Calculated properties

RbCu2TaTe4 (#40), temperature: 300, bands: hse06, carriers: electrons, doping: 19 by AMSET without the carriers' screening of phonons (r2SCAN's bands fitted to HSE06's, with spin-orbit coupling) -> AMSET thermopower at n = 10¹⁹ cm⁻³ and T = 300 K -425 uV/K, (S²σ)_max (n-type, T = 300 K, AMSET) 5.0 μW/(cm K²), maximum n-type power factor along the best axis at room temperature (AMSET) 8.1 μW/(cm K²), best-to-worst-axis S²σ ratio at room temperature from AMSET, at the electron concentration that maximizes the best-axis S²σ 16.1, peak n-type ZT at room temperature with an assumed lattice thermal conductivity 0.12
Cu5Sc3Se7 (#143), temperature: 300, bands: hse06, carriers: electrons, doping: 19 by AMSET without the carriers' screening of phonons (r2SCAN's bands fitted to HSE06's, with spin-orbit coupling) -> AMSET thermopower at n = 10¹⁹ cm⁻³ and T = 300 K -364 uV/K, (S²σ)_max (n-type, T = 300 K, AMSET) 7.4 μW/(cm K²), maximum n-type power factor along the best axis at room temperature (AMSET) 8.1 μW/(cm K²), best-to-worst-axis S²σ ratio at room temperature from AMSET, at the electron concentration that maximizes the best-axis S²σ 1.2, peak n-type ZT at room temperature with an assumed lattice thermal conductivity 0.20